- monoclinic Na₂LiFe₃O₆ in No. 12: LDA+U largest spin moment on one atom 4.165 μB
- monoclinic C₄H₆N₈O₈ in No. 4: HSE06 theoretical band gap 5.3 eV
- tetragonal arsenic(V) oxide, chromium at the arsenic position (CrAs), Wyckoff position 4a at (0.72, 0.72, 0), chemical potentials set by the host's decomposition phases: r2SCAN with HSE06 band edges formation energy with Fermi level at valence band top (charge +1) -0.48 eV, formation energy with Fermi level at valence band top (charge 0) 1.43 eV, formation energy with Fermi level at valence band top (charge -1) 4.37 eV
- orthorhombic YAuAs₂ in No. 64: r²SCAN theoretical band gap 0.0 eV
- trigonal Tl₂SnF₆ in No. 164: r²SCAN elastic constant (C11) 51.3 GPa, elastic constant (C12) 29.9 GPa, elastic constant (C13) 23.6 GPa, elastic constant (C33) 43.5 GPa, elastic constant (C44) 12.9 GPa, elastic constant (C14) -2.2 GPa
- monoclinic Ag₂CdSiSeS₃ in No. 8: r2SCAN + SOC (remark: The undoped crystal's own electrons and holes change the coefficient by 10 μV/K or more up to 10¹⁸ per cm³ at 900 K, and the second set's often at heavier doping and lower temperature too. Those values hang on the gap, and on giving electrons and holes the same relaxation time. r2SCAN usually makes a gap too narrow. HSE06 gives these bands a gap of 1.85 eV) undoped Seebeck coefficient with scattering by density of states (900 K) -661 μV/K
- ZrO₂ (210) [Pca2₁] grown on Mo₂N (101) [I4₁/amd], which rearranged: r2SCAN+rVV10 (remark: an idealized interface; this method failed its lab check) inverse interface capacitance with frozen ions -1.6 m²/F, added equivalent oxide thickness with frozen ions -0.6 Å
- tetragonal CuZn₂AlTe₄ in No. 121, p-type conduction: r2SCAN + SOC Seebeck coefficient at 900 K (doping 1e+18 per cm³) 630 μV/K, Seebeck coefficient at 900 K (doping 1e+19 per cm³) 433 μV/K, Seebeck coefficient at 900 K (doping 1e+20 per cm³) 244 μV/K, Seebeck coefficient at 900 K (doping 1e+21 per cm³) 102 μV/K
- cubic tetramanganese nitride in No. 221, uniaxial strain ∥ [111]: -1.6%: PBEsol+DMFT largest lasting moment of a d shell in the paramagnet 2.962 μB, largest instantaneous moment of a d shell 3.331 μB
- triclinic In₂Si₂S₃O₃ in No. 1, uniaxial strain ∥ [001]: +1%: PBEsol lowest optical phonon at the zone centre (negative if imaginary) 58.77 cm⁻¹
- trigonal ordered In₀.₅Ga₀.₅P₀.₂₅Sb₀.₇₅ in No. 156, same cell size and shape as In₂Ga₂AsSb₃: PBEsol (remark: without LO-TO splitting) highest zone-center phonon 297 cm-1
- cubic antiperovskite Ca₃GeO: r²SCAN (remark: doubtful) median energy of the optical transitions 2.334 eV